## Cr2Rh5Ge in No. 55
DFT-r2SCAN results
Cr-3d N(E_F) per eV per Cr atom: 0.82
Rh-4d N(E_F) per eV per Rh atom: 0.88
Ge-4s N(E_F) per eV per Ge atom: 0.038
Ge-4p N(E_F) per eV per Ge atom: 0.12

## Sc6NiCu5 in No. 65
DFT-r2SCAN results
theoretical band gap: 0.00 eV

## BaPtSbO6 in No. 149
DFT-r2SCAN results
number of electrons in occupied 5p states per Sb atom: 1.0
occupied Sb 5p band centre relative to E_F: -4.97 eV
number of electrons in occupied 2p states per O atom: 5.0
occupied O 2p band centre relative to E_F: -3.08 eV

## Zn3MnFe8O16 in No. 115
r²SCAN+U results
elastic constant C11: 291 GPa
elastic constant C12: 105 GPa
elastic constant C13: 147 GPa
elastic constant C33: 250 GPa
elastic constant C44: 91.4 GPa
elastic constant C66: 50.2 GPa

## CaLaRu2Sn2 in No. 99
DFT-r2SCAN results
average QTAIM charge of Ca: 1.37 e
average QTAIM charge of La: 1.40 e
average QTAIM charge of Ru: -0.88 e
average QTAIM charge of Sn: -0.50 e

## Pb2VO(SeO3)3 in No. 14
r²SCAN+U shifted to the HSE06 gap results
n(0): 2.02
high-frequency dielectric constant ε_∞: 4.09
refractive index at 589 nm: 2.07
static electronic birefringence: 0.068
optical anisotropy Δn (589 nm): 0.074
Abbe value: 30

## Mg2ZnO3 in No. 9, for T = 300 K
DFT-r2SCAN results
heat-carrier mean free path (median): 110 nm
median v_g (heat carriers): 4.1 km/s
median lifetime of the phonons responsible for heat conduction: 25 ps

## Zr32C4O12Cl in Cm, no spin
DFT-r2SCAN results
ρ: 6.65 g/cm3
cohesion energy: 6.67 eV atom⁻¹
total density of states (TDOS) at E_F: 0.399 per eV per atom